DFT results

[r2SCAN+rVV10] La3YSe6 in R-3, No. 148: per-atom electron population of the occupied La(5d) states = 1.7, per-atom electron population of the occupied La(4f) states = 0.2, DOS-weighted average of E − E_VBM over occupied La 4f states = -0.93 eV, per-atom electron population of the occupied Y(4d) states = 1.8, per-atom electron population of the occupied Se(4p) states = 4.7, DOS-weighted average of E − E_VBM over occupied Se 4p states = -1.43 eV
[r2SCAN] Mn2Sc2S5 in P2/m, No. 10: mass density = 3.29 g/cm^3, E_hull (compound itself excluded from the hull) = 24 meV/atom, E_coh per atom = 4.96 eV per atom
[r2SCAN+U, at the ground state's structure] Ca3Y2Si3O12 in I4_1/acd, No. 142: estimated depth of the Ce³⁺ 5d level below the conduction band edge = 0.54 eV
[r2SCAN] Au4Zn5 in C2/m, No. 12: avg. Bader charge (Au) = -0.64 e, avg. Bader charge (Zn) = 0.51 e
[r2SCAN] Hf6In2S in Fm-3m, No. 225: incompressibility = 114 GPa
[r2SCAN] LaYO2(O2) in Cm, No. 8: optical permittivity ε_opt = 4.04, ionic contribution to the dielectric constant = 10.2, RI = 2.01, birefringence Δn = 0.107, sub-gap reflectivity R = 0.112, electronic polarizability αe = 10.2 Å³ per formula unit
[r2SCAN+rVV10] CsRbSb2Se4 in C2, No. 5: avg. Bader vol. (Cs) = 39.1 Å^3, avg. Bader vol. (Rb) = 31.0 Å^3, avg. Bader vol. (Sb) = 32.3 Å^3, avg. Bader vol. (Se) = 40.4 Å^3
[r2SCAN+U] TlCoF3 in Pm-3m: energy separation to the next valence band of the same spin = 0.00 eV
[r2SCAN+rVV10] ZnHfCl6 in P-31c, No. 163: per-atom electron population of the occupied Zn(3d) states = 10, DOS-weighted average of E − E_VBM over occupied Zn 3d states = -4.80 eV, per-atom electron population of the occupied Hf(5d) states = 2.4, per-atom electron population of the occupied Cl(3p) states = 5.4, DOS-weighted average of E − E_VBM over occupied Cl 3p states = -1.48 eV
[r2SCAN+rVV10 shifted to the HSE06 gap] RbLiCeCl6 in P-31c, No. 163: photon energy at which the direct absorption coefficient reaches 1 μm⁻¹ = 3.47 eV, calculated offset of the absorption onset above the band gap = 0.16 eV, photon energy at which the direct absorption coefficient reaches 10 μm⁻¹ = 3.50 eV, α_dir(589 nm) = 0.00 per μm, theoretical maximum power conversion efficiency of a 0.5 μm thick solar cell from direct absorption = 1.5 %
[r2SCAN+D3(BJ)] InGaS2Se in Cmc2_1, No. 36, uniaxially strained by -1.5% along [010]: calculated minimum direct energy gap = 2.033 eV
[r2SCAN+rVV10 with HSE06 band edges] PbO/WS2 bilayer: conduction band step from WS2 to PbO = 1.86 eV
[r2SCAN] YPd2Ge2 in I4/mmm: SC gap = 0.14 meV, relative spread of SC gap values = 52 %, London length λL = 44 nm, coherence length ξ = 650 nm, renormalized Sommerfeld coefficient γ0(1 + λep) = 8.0 mJ/(K² mol of formula units), density of states at the Fermi level for both spins = 0.45 per eV per atom
[r2SCAN+rVV10 with HSE06 band edges] Cu2ZrTe3 in C2/m, No. 12, vanadium dopant on a zirconium site, at the allowed chemical potentials that minimize its formation energy (remark: further charges may be stable): ΔEf(q = +1) with the Fermi energy at the VBM = 0.97 eV, ΔEf(q = 0) with the Fermi energy at the VBM = 0.42 eV, ΔEf(q = -1) with the Fermi energy at the VBM = 0.60 eV, ΔEf(q = -2) with the Fermi energy at the VBM = 1.23 eV
[r2SCAN+rVV10] SrAgSb in P6_3/mmc, No. 194 (remark: without LO-TO splitting): ω_max(Γ) = 162 cm-1
[SevenNet-l3i5 (machine-learned potential)] Ru2CuAl3 in P4/mmm, No. 123: Hill shear modulus = 52.24 GPa, VRH Young's modulus = 140.3 GPa, elastic constant C11 = 242.8 GPa, elastic constant C12 = 132.2 GPa, elastic constant C13 = 109.5 GPa, elastic constant C33 = 178.2 GPa